With r2SCAN meta-GGA, we obtain for CsB₃H₈ (Fmm2, orthorhombic) a unit cell volume (Z = 4) of 574.1 Å³ and a volume per atom of 11.96 Å³.